Simulation summary

[DFT-r2SCAN] NbFe3 in R-3m, no. 166: energy above the convex hull = 91 meV per atom, energy of cohesion = 5.04 eV per atom, density of states at the Fermi level = 1.02 per eV per atom, band value of the electronic specific heat coefficient = 9.60 mJ/(mol K²), mass per unit volume = 8.13 g/cm³
[DFT-r2SCAN] V6IrSn in Pm-3, no. 200: energy above the convex hull = 68 meV per atom, energy of cohesion = 5.09 eV per atom, density of states at the Fermi level = 0.90 per eV per atom, band value of the electronic specific heat coefficient = 17.04 mJ/(mol K²), mass per unit volume = 9.02 g/cm³, ΔH_f (incl. SOC) = -0.293 eV per atom
[DFT-r2SCAN] TaO2 in I41/amd: energy above the convex hull = 113 meV per atom, energy of cohesion = 7.32 eV per atom, density of states at the Fermi level = 0.21 per eV per atom, band value of the electronic specific heat coefficient = 1.50 mJ/(mol K²), mass per unit volume = 10.04 g/cm³, ΔH_f (incl. SOC) = -2.773 eV per atom [experimental value: TaO2 (phase not stated): density = 10 g/cm³ (tetragonal)]
[r2SCAN+rVV10] Sc5In2Bi2 in Cmce, no. 64: energy above the convex hull = 0.0 meV per atom, energy of cohesion = 4.18 eV per atom, density of states at the Fermi level = 0.55 per eV per atom, band value of the electronic specific heat coefficient = 11.61 mJ/(mol K²), mass per unit volume = 6.55 g/cm³, ΔH_f (incl. SOC) = -0.671 eV per atom
[DFT-r2SCAN] Rh8SnGe2 in Immm: energy above the convex hull = 89 meV per atom, energy of cohesion = 5.23 eV per atom, density of states at the Fermi level = 0.85 per eV per atom, band value of the electronic specific heat coefficient = 22.1 mJ/(mol K²), mass per unit volume = 11.15 g/cm³, ΔH_f (incl. SOC) = -0.269 eV per atom
[DFT-r2SCAN] CaPdZn in P-62m, no. 189: energy above the convex hull = 36 meV per atom, energy of cohesion = 3.16 eV per atom, density of states at the Fermi level = 0.34 per eV per atom, band value of the electronic specific heat coefficient = 2.37 mJ/(mol K²), mass per unit volume = 5.92 g/cm³
[r2SCAN+rVV10] Ca3Au2Sb2 in C2/m, no. 12: energy above the convex hull = 59 meV per atom, energy of cohesion = 3.77 eV per atom, density of states at the Fermi level = 0.32 per eV per atom, band value of the electronic specific heat coefficient = 5.32 mJ/(mol K²), mass per unit volume = 6.86 g/cm³, ΔH_f (incl. SOC) = -0.937 eV per atom
[DFT-r2SCAN] Y3AuIn2 in P4/mmm, no. 123: energy above the convex hull = 29 meV per atom, energy of cohesion = 4.14 eV per atom, density of states at the Fermi level = 0.54 per eV per atom, band value of the electronic specific heat coefficient = 7.68 mJ/(mol K²), mass per unit volume = 7.55 g/cm³, ΔH_f (incl. SOC) = -0.724 eV per atom
[DFT-r2SCAN] La2NiPd3Al4 in P-4m2: energy above the convex hull = 50 meV per atom, energy of cohesion = 4.71 eV per atom, density of states at the Fermi level = 0.71 per eV per atom, band value of the electronic specific heat coefficient = 16.7 mJ/(mol K²), mass per unit volume = 6.58 g/cm³
[DFT-r2SCAN] Pd12Cu6Sn in R-3, no. 148: energy above the convex hull = 31 meV per atom, energy of cohesion = 4.15 eV per atom, density of states at the Fermi level = 0.54 per eV per atom, band value of the electronic specific heat coefficient = 24.1 mJ/(mol K²), mass per unit volume = 10.95 g/cm³, ΔH_f (incl. SOC) = -0.159 eV per atom
[DFT-r2SCAN] Y2RhPd3Ga4 in P-4m2, no. 115: energy above the convex hull = 19 meV per atom, energy of cohesion = 4.59 eV per atom, density of states at the Fermi level = 0.57 per eV per atom, band value of the electronic specific heat coefficient = 13.3 mJ/(mol K²), mass per unit volume = 8.06 g/cm³
[DFT-r2SCAN] Ni2Pd3Cu4 in C2/m: energy above the convex hull = 80 meV per atom, energy of cohesion = 4.15 eV per atom, density of states at the Fermi level = 0.59 per eV per atom, band value of the electronic specific heat coefficient = 12.42 mJ/(mol K²), mass per unit volume = 10.16 g/cm³